DFT results

formula	space group	theory	result
Tl3Ce2MnS6	C2/m, no. 12	r2SCAN+rVV10	volume of the conventional unit cell 615.6 Å³; number of atoms in the cell 24
V4AlC3 MAX phase	-	r2SCAN	volume of the conventional unit cell 166.2 Å³; number of formula units Z 2
LaY4Se6	Cmcm, no. 63	r2SCAN+rVV10	volume of the conventional unit cell (44 atoms) 1118 Å³; volume per atom 25.42 Å³
HoTi2Al4	I4/mmm, no. 139	r2SCAN	volume of the conventional unit cell (Z = 2) 255.4 Å³
Mn3FeCo4	Pmm2, no. 25	MEAM (force field)	volume of the conventional unit cell 92.44 Å³; number of formula units Z 1
quaternary Heusler CrFeCoGa	F-43m, no. 216	r2SCAN	volume of the conventional unit cell (Z = 4) 192.5 Å³
CaLaCu10	Pmmm, no. 47	r2SCAN	volume of the conventional unit cell (Z = 1) 181.3 Å³
Ti2Ni3PdSi2Ge2	C2, no. 5	PBEsol	volume of the conventional unit cell 274.9 Å³; number of formula units Z 2
RhCo	P4/mmm, no. 123	PBEsol	volume of the conventional unit cell 24.00 Å³; number of formula units Z 1; volume per atom 12.00 Å³
MgZn5S6	P3m1, no. 156	MACE-MPA-0+D3(BJ) (machine-learned potential)	volume of the conventional unit cell (12 atoms) 239.6 Å³; volume per atom 19.97 Å³
Li2TiF6	P-31m	LAK	volume of the conventional unit cell (9 atoms) 90.09 Å³; volume per atom 10.01 Å³
HfZrRu2	Fm-3m, no. 225	PET-OMat-S (machine-learned potential)	volume of the conventional unit cell (16 atoms) 276.4 Å³